DFT results

At the r2SCAN meta-GGA level, ScCoAl4 in #51 shows a second-order elastic constant C11 of 172 GPa, a second-order elastic constant C12 of 79.0 GPa, a second-order elastic constant C13 of 63.5 GPa, a second-order elastic constant C22 of 204 GPa, a second-order elastic constant C23 of 61.9 GPa and a second-order elastic constant C33 of 210 GPa.

At the r2SCAN meta-GGA level, BaAuGa3 in #107 shows a second-order elastic constant C11 of 100 GPa, a second-order elastic constant C12 of 33.3 GPa, a second-order elastic constant C13 of 49.9 GPa, a second-order elastic constant C33 of 95.4 GPa, a second-order elastic constant C44 of 39.8 GPa and a second-order elastic constant C66 of 29.3 GPa.